Crystal	Space group	Functional	Remark	Result
BaPd₂Ga	Pmmn, no. 59	DFT (PBEsol)	-	unit cell volume (8 atoms) 183.1 Å³
Mg₂Cd₃S₅	R3̄m, no. 166	DFT (r2SCAN)	-	unit cell volume (hexagonal axes) 578.0 Å³; number of atoms in the cell 30; volume per atom 19.27 Å³
Cr₂Pt₆B	Fm3̄m, no. 225	DFT (r2SCAN)	-	unit cell volume 521.3 Å³; number of atoms in the cell 36
KIrSi	P4/nmm, no. 129	optB86b-vdW	-	unit cell volume 137.4 Å³; number of atoms in the cell 6; volume per atom 22.90 Å³
YRu₄Sb₁₂	Im3̄, no. 204	DFT (r2SCAN)	-	unit cell volume 809.9 Å³; number of atoms in the cell 34
h-scandium mononitride	-	TPSS	-	unit cell volume 54.23 Å³; number of atoms in the cell 4
Sc11Ga20RuO48	P1	DFT (r2SCAN)	-	unit cell volume (Z = 1) 853.6 Å³
NaAgF₂	R3̄m, no. 166	DFT (PBEsol)	-	unit cell volume (hexagonal axes, Z = 3) 180.7 Å³
Ag₂CaBr₄	C2/m, no. 12	DFT (r2SCAN)	-	unit cell volume 421.6 Å³; number of atoms in the cell 14; volume per atom 30.11 Å³
Ni₃Ir₂PtCu₉	Cm, no. 8	DFT (r2SCAN)	doubtful	unit cell volume 365.8 Å³; number of atoms in the cell 30; volume per atom 12.19 Å³
Ta₃CN₂	Cm, no. 8	PET-OMAD-S (machine-learned potential)	-	unit cell volume (Z = 2) 129.9 Å³; volume per atom 10.83 Å³
Sr₄As₂BrI	R3̄m, no. 166	HISS	-	unit cell volume (hexagonal axes) 831.1 Å³; number of formula units Z 3
rock salt sodium bromide	-	r2SCAN-L	-	unit cell volume (8 atoms) 206.5 Å³
Y₂RuAl₄Ge₂	I4/mmm, no. 139	DFT (r2SCAN)	-	unit cell volume (Z = 2) 345.6 Å³
Cs3RbI4	Cmmm	MS1	-	unit cell volume 945.3 Å³; number of atoms in the cell 16
Ge₂Si	I4₁/amd, no. 141	GFN1-xTB (tight binding)	-	unit cell volume 282.8 Å³; number of atoms in the cell 12; volume per atom 23.57 Å³
Zr₂Nb₉	C2/m, no. 12	DFT (LDA)	-	unit cell volume 394.5 Å³; number of formula units Z 2
Sr₃Mg₂Au₃In	Amm2, no. 38	DFT (r2SCAN)	-	unit cell volume 475.4 Å³; number of formula units Z 2
LiMgAlO₃	Imm2, no. 44	DFT (r2SCAN)	-	unit cell volume (Z = 2) 99.48 Å³; volume per atom 8.290 Å³
Li2HgO2	I4/mmm	DFT (PBE)	-	unit cell volume 146.6 Å³; number of atoms in the cell 10
Mn2V3F10	C2/m	r2SCAN+U	-	unit cell volume (30 atoms) 384.0 Å³; volume per atom 12.80 Å³
CdZn₃S₂Se₂	Cmm2, no. 35	DFT (PBEsol)	-	unit cell volume 353.7 Å³; number of formula units Z 2
CaCo₂	Fd3̄m, no. 227	DFT (PBE)	-	unit cell volume 376.8 Å³; number of formula units Z 8
NaICl2	P63/mmc	MACE-MPA-0 (machine-learned potential)	-	unit cell volume 278.2 Å³; number of atoms in the cell 8